| Compound | Symmetry | Functional | Modulus of volume elasticity [GPa] |
|---|---|---|---|
| orthorhombic BiTa2O6F | Imma | r²SCAN | 144 |